Simulation summary

With r2SCAN+rVV10, we obtain for Cu (110)/1L-PbI2 an unrelaxed work of separation W_sep of 0.509 J/m², a monolayer–substrate separation of 2.527 angstrom, a work function Φ of the contact of 4.451 eV and a vacuum level shift on adding the 2D layer of -0.578 eV.
Calculations on SnZnHfMg (Pmmm) with r²SCAN yield an elastic tensor component C44 of 57.7 GPa, an elastic tensor component C55 of 57.4 GPa and an elastic tensor component C66 of 62.7 GPa.
Calculations on KAs4O6Br (P6/mmm) with mTASK yield a computed maximum gap around the Fermi energy of 4.708 eV and a computed electronic gap between occupied and empty levels of 4.708 eV.
With r²SCAN, we obtain for Al2Au2Nd (P4/nmm) an average QTAIM charge of Nd of 1.62 e, an average QTAIM charge of Au of -2.45 e and an average QTAIM charge of Al of 1.64 e.
With r²SCAN, we obtain for NaCoZrSe3 (P21/m) a convex hull distance ΔE_hull of 16 meV per atom, a cohesion energy of 4.38 eV atom⁻¹ and a crystallographic density D_x of 5.01 g cm⁻³.
Calculations on TlAgC2O6 (R-3) with r²SCAN yield an effective mass of holes in the a–b plane of 6.6 mₑ and a hole effective mass along c of 5.7 mₑ.
Calculations on In3AsTe2 (Immm) with r²SCAN yield a net magnetic moment μ of 0.00 Bohr magnetons per atom.
With r2SCAN+rVV10 and r2SCAN, we obtain for AlInS3 (Cmc2_1) a Fröhlich α (electrons) of 0.909, an electron-polaron binding energy E_b of 36 meV, a polaronic electron mass of 0.43 mₑ and an average LO phonon energy of 39 meV.